## Li4Sr3Sb4 (Immm)
anisotropic Eliashberg theory in PBEsol results
Tc obtained by solving the anisotropic Eliashberg equations: 0.0 K

## CsVN2 (Cmce)
DFT-r2SCAN results
K0: 29 GPa

## Ru2O5 (C2/c)
DFT-r2SCAN results
total magnetic moment per atom: 0.00 μ_B/atom

## Mo3Al (Pm-3n), in the unit cell of V3Al
DFT-PBEsol results
average nearest-neighbor distance ⟨dNN⟩: 2.452 Å
Mo-site bond length averaged over the 14 nearest neighbours: 2.768 Å

## Li2Ge3ON4 (Cm)
DFT-HSE06 results
calculated band-gap energy: 3.14 eV

## Cd5Te4Cl2 (C2/c)
r²SCAN+rVV10 results
mass per unit volume: 5.44 g/cm³
cohesive energy of the solid: 2.50 eV per atom

## In4AsN3 (P-43m), [111] axis strained by +2.25%, remaining dimensions unchanged
DFT-PBE results
lowest optical-branch frequency at the BZ center (negative for an imaginary mode): 82.79 cm^-1

## ZnSbAs (Pna2_1)
DFT-r2SCAN results
atomic volume: 27.0 Å³/atom

## OsZn2H6 (Fm-3m)
r²SCAN+rVV10 results
E_form: 0.04 eV per atom

## Sr3AlP3 (Cmce)
DFT-r2SCAN results
E_form: -1.26 eV per atom

## NaAlPo2 (I4/mcm)
r²SCAN, of the electrons alone, at long wavelengths results
optical anisotropy Δn: 0.393
index of refraction: 2.900

## Ti5Te6 (C2/m)
r²SCAN+D4 results
total magnetic moment per atom: 0.17 μ_B/atom

## AsSbSeTe2 (R3m), isolated sheet, 3L
PET-OMAD-S+D3(BJ) (machine-learned potential) results
cleavage energy Ecl: 0.77 J/m^2

## SnSi3 (P-4m2), -2.4% axial strain in the [100] direction
DFT-r2SCAN results
c lattice constant: 5.801 Å
mass per unit volume: 3.655 g/cm³
average nearest-neighbor distance ⟨dNN⟩: 2.421 Å
minimum first-shell coordination distance d_min of Si: 2.372 Å
longest Si bond length in the first coordination shell: 2.559 Å
strain averaged over the two transverse directions: 0.492 %

## CaPdH (P4/mmm)
DFT-r2SCAN results
E_form: -0.63 eV per atom

## CoCuAl3 (P3m1)
EAM (force field) results
atomic volume: 15.7 Å³/atom

## NbW2HSe6 (Cm)
DFT-HSE06 results
calculated band-gap energy: 1.25 eV

## InAl2As3 (P3m1)
GW (G0W0 from PBE) results
calculated lowest direct bandgap: 1.597 eV

## sphalerite zinc monoselenide, at a pressure of 2 GPa
GW (G0W0 from PBEsol) results
calculated band-gap energy: 2.48 eV
expt.: ZnSe (F-43m) at ambient pressure: band gap = 2.7 eV (bulk)

## Bi2Se2Te, isolated sheet, 2L, parallel orientation, Se eclipsing Se
PBE+D3(BJ) results
bilayer E_bind per unit area: 0.218 J/m^2

## Si2B11O10S7 (P3)
r²SCAN+rVV10 results
mass per unit volume: 2.35 g/cm³
formation energy ΔEcp relative to the most competing phases: 38 meV atom⁻¹
cohesive energy of the solid: 5.96 eV per atom

## Tl2HgSnSe4 (C222)
r²SCAN+rVV10 results
K0: 37 GPa

## K2WTcO6 (R-3m)
DFT-r2SCAN results
total magnetic moment per atom: 0.00 μ_B/atom

## MgV3O4 (I4/mmm)
r²SCAN+U results
mass per unit volume: 5.04 g/cm³